DFT results

[DFT (r2SCAN)] Sr4GeSi3 in Pmm2: interband ε_2 at 3 eV = 12, interband ε_2 at 5 eV = 6.2
[Ziman's formula (on r²SCAN's electron-phonon coupling, with PBEsol's spin-orbit correction)] monoclinic TaZrHf₂B₄ in #6, spin-orbit: if heavy: d ln ρ_e-ph/dT at T = 300 K (r2SCAN, SOC-corrected where applicable) = 0.438 % per K